Computed values

crystal	space group	theory	result
RbBi(SeO4)2	R-3, rhombohedral	r²SCAN	electrons per atom (filled shells, Se 4p) 1.4; band centre from the valence band top (filled shells, Se 4p) -5.41 eV; electrons per atom (filled shells, O 2p) 4.9; band centre from the valence band top (filled shells, O 2p) -2.40 eV
Ti-Ni-Zn compound Ti3Ni4Zn	R-3m, rhombohedral	r²SCAN	electrons per atom (filled shells, Ti 3d) 3.0; band centre from the Fermi level (filled shells, Ti 3d) -2.48 eV; electrons per atom (filled shells, Ni 3d) 8.8; band centre from the Fermi level (filled shells, Ni 3d) -2.48 eV; electrons per atom (filled shells, Zn 3d) 9.9; band centre from the Fermi level (filled shells, Zn 3d) -7.33 eV
Ti-W-Co compound Ti3WCo2	P4/mmm, tetragonal	r²SCAN	electrons per atom (filled shells, Ti 3d) 2.9; band centre from the Fermi level (filled shells, Ti 3d) -2.01 eV; electrons per atom (filled shells, W 5d) 5.2; band centre from the Fermi level (filled shells, W 5d) -2.01 eV; electrons per atom (filled shells, Co 3d) 7.8; band centre from the Fermi level (filled shells, Co 3d) -2.42 eV
NiRhAs4 (nickel rhodium arsenide)	P2_1/c, monoclinic	r²SCAN	electrons per atom (filled shells, As 4p) 3.3; band centre from the Fermi level (filled shells, As 4p) -3.26 eV
Ag4O3 (silver oxide)	C2/c, monoclinic	r²SCAN	electrons per atom (filled shells, Ag 4d) 9.6; band centre from the Fermi level (filled shells, Ag 4d) -3.90 eV; electrons per atom (filled shells, O 2p) 5.0; band centre from the Fermi level (filled shells, O 2p) -4.32 eV
Nd2Zn15Ge2 (neodymium zinc germanide)	R-3m, rhombohedral	r²SCAN	electrons per atom (filled shells, Ge 4p) 3.4; band centre from the Fermi level (filled shells, Ge 4p) -4.02 eV
Ag4InGa	Cmcm	r²SCAN	electrons per atom (filled shells, Ag 4d) 9.8; band centre from the Fermi level (filled shells, Ag 4d) -5.19 eV; electrons per atom (filled shells, In 5s) 1.3; band centre from the Fermi level (filled shells, In 5s) -6.01 eV; electrons per atom (filled shells, In 5p) 2.6; band centre from the Fermi level (filled shells, In 5p) -3.31 eV
La2Pt4Ge3As	P-4m2, tetragonal	r²SCAN	electrons per atom (filled shells, As 4p) 3.4; band centre from the Fermi level (filled shells, As 4p) -4.56 eV
Zr3Ir7Si4 (zirconium iridium silicide)	C2/m, monoclinic	r²SCAN	electrons per atom (filled shells, Zr 4d) 3.0; band centre from the Fermi level (filled shells, Zr 4d) -3.08 eV; electrons per atom (filled shells, Ir 5d) 8.0; band centre from the Fermi level (filled shells, Ir 5d) -3.62 eV; electrons per atom (filled shells, Si 3p) 2.9; band centre from the Fermi level (filled shells, Si 3p) -4.78 eV
Mg4Ir2GaSi (magnesium iridium gallium silicide)	P-6m2, hexagonal	r²SCAN	electrons per atom (filled shells, Ir 5d) 8.4; band centre from the Fermi level (filled shells, Ir 5d) -2.78 eV; electrons per atom (filled shells, Ga 4s) 1.4; band centre from the Fermi level (filled shells, Ga 4s) -6.89 eV; electrons per atom (filled shells, Ga 4p) 2.8; band centre from the Fermi level (filled shells, Ga 4p) -3.27 eV
Ca2IrGa	R3m	r2SCAN+rVV10	electrons per atom (filled shells, Ir 5d) 8.4; band centre from the Fermi level (filled shells, Ir 5d) -2.48 eV; electrons per atom (filled shells, Ga 4s) 1.4; band centre from the Fermi level (filled shells, Ga 4s) -6.94 eV; electrons per atom (filled shells, Ga 4p) 2.6; band centre from the Fermi level (filled shells, Ga 4p) -3.04 eV
NaB12CP	Ima2, orthorhombic	r²SCAN	electrons per atom (filled shells, B 2p) 2.4; electrons per atom (filled shells, C 2p) 3.4; band centre from the valence band top (filled shells, C 2p) -3.96 eV; electrons per atom (filled shells, P 3p) 3.1; band centre from the valence band top (filled shells, P 3p) -4.36 eV
Ba-Zn compound BaZn2	C2/c, monoclinic	r²SCAN	electrons per atom (filled shells, Ba 5p) 6.0; band centre from the Fermi level (filled shells, Ba 5p) -14.00 eV; electrons per atom (filled shells, Zn 3d) 10; band centre from the Fermi level (filled shells, Zn 3d) -7.28 eV
MgNi3Si2 (magnesium nickel silicide)	P6_3/mmc, hexagonal	r²SCAN	electrons per atom (filled shells, Ni 3d) 9.0; band centre from the Fermi level (filled shells, Ni 3d) -2.70 eV; electrons per atom (filled shells, Si 3p) 3.2; band centre from the Fermi level (filled shells, Si 3p) -4.71 eV
C6H18Cl4P2Re	P2_1/c, monoclinic	r2SCAN+rVV10	electrons per atom (filled shells, Re 5d) 5.2; band centre from the valence band top (filled shells, Re 5d) -2.90 eV; electrons per atom (filled shells, C 2p) 3.6; band centre from the valence band top (filled shells, C 2p) -5.10 eV; electrons per atom (filled shells, P 3p) 2.9; electrons per atom (filled shells, H 1s) 0.6
Pd3PtAu4	I4/mmm	r²SCAN	electrons per atom (filled shells, Pd 4d) 9.4; band centre from the Fermi level (filled shells, Pd 4d) -2.08 eV; electrons per atom (filled shells, Pt 5d) 9.2; band centre from the Fermi level (filled shells, Pt 5d) -2.29 eV; electrons per atom (filled shells, Au 5d) 9.7; band centre from the Fermi level (filled shells, Au 5d) -4.05 eV
Cu2NbSe4 (copper niobium selenide)	P-42m, tetragonal	r2SCAN+rVV10	electrons per atom (filled shells, Cu 3d) 9.6; band centre from the Fermi level (filled shells, Cu 3d) -2.49 eV; electrons per atom (filled shells, Nb 4d) 4.1; electrons per atom (filled shells, Se 4p) 4.5; band centre from the Fermi level (filled shells, Se 4p) -2.71 eV
Mg-In-Ga compound Mg2In3Ga4	C2/c, monoclinic	r²SCAN	electrons per atom (filled shells, In 5s) 1.2; band centre from the Fermi level (filled shells, In 5s) -5.21 eV; electrons per atom (filled shells, In 5p) 2.1; band centre from the Fermi level (filled shells, In 5p) -3.68 eV; electrons per atom (filled shells, Ga 4s) 1.3; band centre from the Fermi level (filled shells, Ga 4s) -5.72 eV
silver arsenide	I4/mmm, tetragonal	r²SCAN	electrons per atom (filled shells, Ag 4d) 9.9; band centre from the Fermi level (filled shells, Ag 4d) -4.96 eV; electrons per atom (filled shells, As 4s) 1.9; band centre from the Fermi level (filled shells, As 4s) -10.95 eV; electrons per atom (filled shells, As 4p) 4.0; band centre from the Fermi level (filled shells, As 4p) -3.50 eV
Nb-V-Ru compound Nb4VRu	P4/mmm, tetragonal	r²SCAN	electrons per atom (filled shells, Nb 4d) 4.2; band centre from the Fermi level (filled shells, Nb 4d) -2.12 eV; electrons per atom (filled shells, V 3d) 3.9; band centre from the Fermi level (filled shells, V 3d) -1.22 eV; electrons per atom (filled shells, Ru 4d) 7.3; band centre from the Fermi level (filled shells, Ru 4d) -3.11 eV
Cs2Sc7CCl18	R-3	r2SCAN+rVV10	electrons per atom (filled shells, Cl 3p) 5.5; band centre from the Fermi level (filled shells, Cl 3p) -4.95 eV
La2RhPdP2O2	P-4m2, tetragonal	r²SCAN	electrons per atom (filled shells, Pd 4d) 9.2; band centre from the Fermi level (filled shells, Pd 4d) -4.37 eV; electrons per atom (filled shells, P 3p) 3.6; band centre from the Fermi level (filled shells, P 3p) -4.19 eV; electrons per atom (filled shells, O 2p) 4.7; band centre from the Fermi level (filled shells, O 2p) -4.13 eV
Na2BaCrO4	I-42m	r2SCAN+U	electrons per atom (filled shells, Ba 5p) 5.9; band centre from the valence band top (filled shells, Ba 5p) -12.66 eV; electrons per atom (filled shells, Cr 3d) 4.0; band centre from the valence band top (filled shells, Cr 3d) -3.58 eV; electrons per atom (filled shells, O 2p) 5.1; band centre from the valence band top (filled shells, O 2p) -3.43 eV
LuAg2	I4/mmm	r²SCAN	electrons per atom (filled shells, Lu 5d) 2.3; band centre from the Fermi level (filled shells, Lu 5d) -2.43 eV; electrons per atom (filled shells, Lu 4f) 14; band centre from the Fermi level (filled shells, Lu 4f) -5.30 eV; electrons per atom (filled shells, Ag 4d) 9.7; band centre from the Fermi level (filled shells, Ag 4d) -5.27 eV